DFT results

In2SbP (space group P-4m2, tetragonal); LDA; alloy formation enthalpy from the F-43m parent compounds InP and InSb 48.68 meV per atom